compound  space group  theory  result
monoclinic MgI2O4F4  C2/m  DFT-r2SCAN  unit cell volume 335.1 Å³; number of formula units Z 2
monoclinic K2CoSe2O6  C2/m  PBE+U  conventional cell volume (22 atoms) 342.5 Å³
cubic Bi3GaBr3  Pm-3m  DFT-PBEsol  unit cell volume 219.6 Å³; number of atoms in the cell 7
cubic ZrCu2Ag  Fm-3m  DFT-r2SCAN  volume of the conventional unit cell (16 atoms) 247.0 Å³; volume per atom 15.44 Å³
triclinic Mg15BeSi16As24P8  P1  r²SCANh  unit cell volume (64 atoms) 1429 Å³
B2 AuZn  Pm-3m  DFT-r2SCAN  unit cell volume 31.20 Å³; number of formula units Z 1
cubic CrSnO4  P213  DFT-PBEsol  cell volume V 340.5 Å³; number of atoms in the cell 24
tetragonal ordered MgHf0.5Zr0.5Au2  P4/mmm  DFT-PBEsol  cell volume V (8 atoms) 145.8 Å³; volume per atom 18.22 Å³
wurtzite GaAs  -  r²SCAN+rVV10  unit-cell volume (4 atoms) 90.00 Å³
trigonal Ga2AlAs2Sb  P3m1  DFT-r2SCAN  cell volume V (Z = 1) 148.9 Å³; volume per atom 24.82 Å³
hexagonal RhAl3  P63/mmc  DFT (LDA)  volume of the unit cell 118.9 Å³; number of formula units Z 2; volume per atom 14.86 Å³
ilmenite-type ZnSnO3  R-3  PET-OMAD-S (machine-learned potential)  cell volume V (hexagonal axes, Z = 6) 342.4 Å³